| compound | space group | case | theory | average volume per atom [Å3/atom] |
|---|---|---|---|---|
| yttrium indium aluminum nitride (YInAl2N4) | I-4 | +1.5% biaxial strain in the (001) plane | LDA | 12.9 |